- LaRhZnGe$_2$ in I$\bar{4}$m2, No. 119: SevenNet-l3i5 (machine-learned potential) lowest zone-centre optic mode frequency (negative when imaginary) -33.77 cm⁻¹
- PdSn$_4$P$_2$ in P2/m, No. 10: r2SCAN+rVV10 E$_{form}$ -0.18 eV/atom
- Nb$_{14}$FeIr in P4/mmm, No. 123: DFT (r2SCAN) E$_{form}$ -0.10 eV/atom
- YInO3 in Pnma, holes: r2SCAN with spin–orbit coupling peak thermoelectric power factor per relaxation time at room temperature for a thermopower magnitude of 100 μV/K or more 6.3 ×10¹⁰ W/(m K² s)
- AgZnPS4 in Pna21: DFT (r2SCAN) average vibrational frequency of the silver atoms 70 cm⁻¹, average vibrational frequency of the zinc atoms 140 cm⁻¹, average vibrational frequency of the phosphorus atoms 398 cm⁻¹, average vibrational frequency of the sulfur atoms 259 cm⁻¹
- KMgH9C2O10 in P-1, electrons: r2SCAN with spin–orbit coupling maximum PF/τ at room temperature 3.2 ×10¹⁰ W/(m K² s), maximum PF/τ at 600 K 8.9 ×10¹⁰ W/(m K² s), maximum PF/τ at 900 K 15 ×10¹⁰ W/(m K² s)
- Cr5O2(PO4)2 in P-1: r2SCAN+U pressure derivative of the band gap -121 meV/GPa, theoretical dE_g/d ln V 5.23 eV, theoretical volume deformation potential of the minimum direct band gap 5.23 eV, normalized volume derivative of the magnetic moment, (V/M)(dM/dV) 0.17, bulk modulus (K) 43.1 GPa
- Zr$_3$PdPt$_2$In$_3$ in P$\bar{6}$2m, No. 189: DFT (r2SCAN) reflectivity at 450 nm 48 %, reflectivity at 550 nm 57 %, reflectivity at 633 nm 57 %, reflectivity at 650 nm 57 %
- WMo3 in Fm-3m, at 5 GPa: hybrid DFT (HSE06) K$_0$ 320 GPa
- Ag4ScF7 in C2/m: DFT (r2SCAN) energy above hull (E$_{hull}$) 60 meV atom⁻¹, cohesive energy E$_c$ 3.94 eV/atom, D$_{calc}$ 5.67 g cm⁻³
- IrZn13 in C2/m: DFT (r2SCAN) E$_{form}$ -0.12 eV/atom
- Ba4MnPu3O12 in Fmm2: r2SCAN shifted to the HSE06 gap theoretical excess of the optical onset over the energy gap 0.17 eV, threshold energy for direct absorption of 10 per micrometer 3.00 eV, linear absorption coefficient (direct transitions, 589 nm) 0.00 per μm, ideal solar cell efficiency for a 0.5 μm thick absorber with direct absorption only 9.4 %